compound & space group & functional & result \\
\hline
CsNaHgS2 & I-4m2 & DFT (r2SCAN) & cell volume (Z = 2) 280.8 Å³ \\
hexagonal HI$_2$Nd & #194 & r²SCAN+D3(BJ) & cell volume 226.6 Å³; number of formula units Z 2 \\
Sb2TeSe2 & R-3m & r²SCAN+rVV10 & cell volume (hexagonal axes, 15 atoms) 434.1 Å³ \\
MgW2O6 & Pmn21 & r²SCAN+U & cell volume (Z = 2) 208.3 Å³ \\
trigonal platinum gold nickel silicide PtAuNi$_2$Si$_2$ & #156 & rSCAN & cell volume 84.26 Å³; number of atoms in the cell 6 \\
trigonal CSi$_3$Sn$_4$ & #156 & DFT (r2SCAN) & cell volume (8 atoms) 197.8 Å³ \\
MgAl2GeN4 & I-4 & DFT (r2SCAN) & cell volume (Z = 2) 176.1 Å³ \\
Rb3Mo2Br9 & R3m & r²SCAN+rVV10 & cell volume (hexagonal axes) 1299 Å³; number of atoms in the cell 42 \\
Pd2Pt & P-1 & EAM (force field) & cell volume 87.97 Å³; number of atoms in the cell 6 \\
tetragonal potassium cadmium indium telluride KCd$_2$InTe$_4$ & #121 & r²SCANh & cell volume 621.3 Å³; number of formula units Z 2 \\
tetragonal Cd$_4$SeTe$_4$Zn & #119 & PET-OMAD-S (machine-learned potential) & cell volume 633.8 Å³; number of formula units Z 2; volume per atom 31.69 Å³ \\
MnPd15Sn4 & P4/mmm & DFT (r2SCAN) & cell volume 316.0 Å³; number of atoms in the cell 20; volume per atom 15.80 Å³ \\
monoclinic FRhS & #14 & DFT (r2SCAN) & cell volume (Z = 4) 173.4 Å³; volume per atom 14.45 Å³ \\
L12 LuPt$_3$ & #221 & SevenNet-0 (machine-learned potential) & cell volume 67.77 Å³; number of formula units Z 1 \\
TaRuCN & P3m1 & DFT (PBEsol) & cell volume 41.95 Å³; number of formula units Z 1 \\
trigonal AsCuNiSb & #156 & DFT (PBEsol) & cell volume (4 atoms) 65.49 Å³ \\